r2SCAN gives 3C-barium ruthenium trioxide an imaginary dielectric function ε2 (interband only) at 0.5 eV of 3.8, an imaginary dielectric function ε2 (interband only) at 0.75 eV of 2.0, an imaginary dielectric function ε2 (interband only) at 1 eV of 1.2, an imaginary dielectric function ε2 (interband only) at 1.25 eV of 0.79, an imaginary dielectric function ε2 (interband only) at 1.5 eV of 0.69 and an imaginary dielectric function ε2 (interband only) at 2 eV of 1.2.
r2SCAN predicts that calcium ferrite-type strontium indium oxide (ε = +2.4% along [001], all other strain components zero) has a mean nearest-neighbor separation of 2.246 Å, a shortest In nearest-neighbour distance of 2.178 Å and a distance from In to its farthest first-shell neighbor of 2.248 Å.